Simulation summary

thallium niobium oxide (Tl₂Nb₂O₇) (#24) / SCAN / theoretical E_g: 0.4 eV
YTlSSe (P-6m2) / LC-ωPBE / theoretical E_g: 5.9 eV
NbMnFeSn (F-43m) / HSE06 / theoretical E_g: 0.0 eV
Na₂Mg₂AsP (#115), cell parameters taken from Na₂Cd₂AsP / TPSS / theoretical E_g: 1.2 eV
francium titanium selenide (Fr₄TiSe₄) (#121) / r2SCAN+rVV10 / theoretical E_g: 2.4 eV
CoInTeO₅ (#14) / r2SCAN+U+rVV10 / theoretical E_g: 2.3 eV
Ta-Nb-Ru compound Ta₁₀Nb₂Ru₃ (#8) / HSE06 / theoretical E_g: 0.0 eV
Rb₄AuHCl₂ (#10) / r2SCAN+rVV10 / theoretical E_g: 2.9 eV
rubidium hafnium sulfide (Rb₃HfS₃) (#12) / r2SCAN+rVV10 / theoretical E_g: 0.5 eV
Zr-Ta-Ni compound ZrTaNi₂ (#38) / r2SCAN / theoretical E_g: 0.0 eV
Sr-Tl compound SrTl (#221) / HSE06 / theoretical E_g: 0.0 eV
rubidium holmium thulium oxide (Rb₃Ho₂TmO₆) (#12) / HSE06 (remark: 4f levels left out) / theoretical E_g: 5.1 eV